Task: estimate the DFT-r2SCAN result for Ba2Au12Al7 (space group P-6).
Answer: formation energy -0.50 eV/atom

Q: What does revTPSS give for CoB (space group Pnma)?
A: The formation energy is -0.46 eV/atom.

Q: What does r²SCAN+rVV10 give for InAgCs2At6 (space group No. 225)?
A: The formation energy is -0.84 eV/atom.

Experimentally, Al2Te3 (phase not stated) has a formation enthalpy of -78 kcal/mol (298 K, combustion microbomb calorimetry).
Task: estimate the r²SCAN+rVV10 result for Al2Te3 (space group No. 11).
Answer: formation energy -0.51 eV/atom

Task: estimate the DFT-r2SCAN result for Sc3GeN (space group No. 221).
Answer: formation energy -1.28 eV/atom

Task: estimate the r²SCAN+rVV10 result for PbIBr (space group No. 62).
Answer: formation energy -0.90 eV/atom

Task: estimate the DFT-r2SCAN result for Zr4CoGa3 (space group Pmm2).
Answer: formation energy -0.56 eV/atom

Task: estimate the DFT-PBEsol result for hexagonal antiperovskite Ba3NBi.
Answer: formation energy -0.91 eV/atom

In experiments on TiN (cubic, Fm-3m), the formation enthalpy is -338 kJ/mol (298 K).
Q: What does MS2 give for TiN (space group F-43m) (remark: doubtful: it includes the strain energy of another functional's geometry)?
A: The formation energy is -1.48 eV/atom.

Q: What does DFT-r2SCAN give for Y3P2Se (space group No. 164)?
A: The formation energy is -2.01 eV/atom.

Task: estimate the MACE-MPA-0 (machine-learned potential) result for ordered Li2BeSn0.25Ge0.75 (space group No. 215).
Answer: formation energy -0.19 eV/atom

Q: What does DFT-PBEsol give for PbMoF6 (space group R-3m)?
A: The formation energy is -2.36 eV/atom.